| crystal | symmetry | system | functional | remark | result |
|---|---|---|---|---|---|
| monoclinic InGaZnO4 | P2/m | Sn–W complex (Sn_In–W_In), an ordered alloy | PBE0 | Sn_In–W_In(+4) may not be converged; W_In(+3) may not be converged | Eb (Sn_In⁺ + W_In³⁺ -> (Sn_In-W_In)⁴⁺, energy released on pairing) -0.88 eV |
| corundum (Al2O3) | - | C–O complex (C_Al–O_i) | HSE06 hybrid DFT | C_Al–O_i(-7) is lower with its parts further apart; the host may rearrange around C_Al–O_i(-7); some electrons of C_Al–O_i(-7) may be the host's own; C_Al–O_i(-7) may not be converged; the host may rearrange around C_Al(-3) | Eb (C_Al³⁻ + O_i²⁻ + 2 e⁻ -> (C_Al-O_i)⁷⁻, energy released on pairing) 0.73 eV |
| monoclinic ZrO2 | - | Ca–Ta complex (Ca_Zr–Ta_Zr) | HSE06 hybrid DFT | - | Eb (Fermi level in the middle of the gap, energy released on pairing) 0.51 eV; Eb (Fermi level at the conduction band minimum, energy released on pairing) 0.13 eV |
| monoclinic Ga2O3 | - | Ge–N complex (Ge_Ga–N_O) | PBE0 | - | Eb (Ge_Ga⁺ + N_O⁺ -> (Ge_Ga-N_O)²⁺, energy released on pairing) -0.43 eV; Eb (Ge_Ga⁺ + N_O⁰ -> (Ge_Ga-N_O)⁺, energy released on pairing) 0.12 eV; Eb (Ge_Ga⁺ + N_O⁻ -> (Ge_Ga-N_O)⁰, energy released on pairing) 0.83 eV |
| baddeleyite-type HfO2 | - | C–Y complex (C_O–Y_Hf) | HSE06 hybrid DFT | C_O–Y_Hf(+5) has rearranged away from the named sites; C_O–Y_Hf(+5) may not be converged; the host may rearrange around C_O(+6); C_O(+6) may not be converged; the host may rearrange around Y_Hf(+1) | Eb (Fermi level at the host's own trapped hole's level, energy released on pairing) 1.05 eV |
| CuAu-I ordered InGaAs2 | P-4m2 | Si on Ga's site next to Si on In's site, an ordered alloy | HSE06 hybrid DFT | Si_Ga–Si_In(+2) can rearrange into a lower defect | Eb (Fermi level at the valence band maximum, energy released on pairing) -0.31 eV; Eb (Fermi level in the middle of the gap, energy released on pairing) -0.31 eV; Eb (Fermi level at the conduction band minimum, energy released on pairing) -0.31 eV; Eb (neutral defects, energy released on pairing) -0.31 eV |
| HfZrO4 | Pc | Sc–Y complex (Sc_Hf–Y_Zr), an ordered alloy | r2SCAN meta-GGA | the host may rearrange around Sc_Hf–Y_Zr(+1); the host may rearrange around Sc_Hf(+1) | Eb (Sc_Hf⁺ + Y_Zr⁰ -> (Sc_Hf-Y_Zr)⁺, energy released on pairing) 0.36 eV |
| alpha-quartz SiO2 | P3_221 | Ge–S complex (Ge_Si–S_O) | HSE06 hybrid DFT | the host may rearrange around Ge_Si–S_O(-2) | Eb (Fermi level at the conduction band minimum, energy released on pairing) 1.92 eV |
| tetragonal HfSiO4 | I4_1/amd | Si–Si complex (Si_Hf–Si_Hf) | HSE06 hybrid DFT | - | Eb (Fermi level in the middle of the gap, energy released on pairing) 0.98 eV; Eb (neutral defects, energy released on pairing) 0.98 eV |
| bixbyite In2O3 | - | Ti–vacancy complex (Ti_In–V_In) | PBE0 | the host may rearrange around Ti_In–v_In(+2); the host may rearrange around v_In(+1) | Eb (Ti_In⁺ + V_In⁺ -> (Ti_In-V_In)²⁺, energy released on pairing) 0.28 eV |
| 4H-SiC | - | Ge–P complex (Ge_Si–P_C) | HSE06 hybrid DFT | - | Eb (Ge_Si⁰ + P_C⁺ -> (Ge_Si-P_C)⁺, energy released on pairing) -0.04 eV |
| cubic GaP | - | Cd–vacancy complex (Cd_Ga–V_Ga) | HSE06 hybrid DFT | Cd_Ga–v_Ga can rearrange into a lower defect; v_Ga can rearrange into a lower defect | Eb (Fermi level in the middle of the gap, energy released on pairing) -0.10 eV; Eb (Fermi level at the conduction band minimum, energy released on pairing) -0.91 eV |
| wurtzite GaN | P6_3mc | Sn–vacancy complex (Sn_Ga–V_Ga) | HSE06 hybrid DFT | - | Eb (Sn_Ga⁺ + V_Ga⁰ -> (Sn_Ga-V_Ga)⁺, energy released on pairing) 0.33 eV; Eb (Sn_Ga⁺ + V_Ga⁻ -> (Sn_Ga-V_Ga)⁰, energy released on pairing) 0.87 eV; Eb (Sn_Ga⁺ + V_Ga²⁻ -> (Sn_Ga-V_Ga)⁻, energy released on pairing) 1.17 eV; Eb (Sn_Ga⁺ + V_Ga³⁻ -> (Sn_Ga-V_Ga)²⁻, energy released on pairing) 1.47 eV |
| A-type La2O3 | - | N–N complex (N_O–N_O) | r2SCAN meta-GGA | a level of N_O–N_O may be missing | Eb (N_O⁻ + N_O⁻ -> (N_O-N_O)²⁻, energy released on pairing) -0.14 eV |
| cubic Y2O3 | Ia-3 | Ge–N complex (Ge_Y–N_O) | PBE0 | - | Eb (Ge_Y⁺ + N_O³⁺ -> (Ge_Y-N_O)⁴⁺, energy released on pairing) 1.25 eV; Eb (Ge_Y⁺ + N_O²⁺ -> (Ge_Y-N_O)³⁺, energy released on pairing) 1.17 eV; Eb (Ge_Y⁺ + N_O⁰ -> (Ge_Y-N_O)⁺, energy released on pairing) 1.02 eV; Eb (Ge_Y⁺ + N_O⁻ -> (Ge_Y-N_O)⁰, energy released on pairing) 1.37 eV; Eb (Ge_Y⁻ + N_O⁻ -> (Ge_Y-N_O)²⁻, energy released on pairing) 0.46 eV |
| zinc-blende GaAs | - | Se–Si complex (Se_As–Si_As) | HSE06 hybrid DFT | - | Eb (Fermi level at the valence band maximum, energy released on pairing) 0.29 eV; Eb (Fermi level in the middle of the gap, energy released on pairing) 0.29 eV; Eb (Fermi level at the conduction band minimum, energy released on pairing) 0.29 eV; Eb (neutral defects, energy released on pairing) 1.64 eV |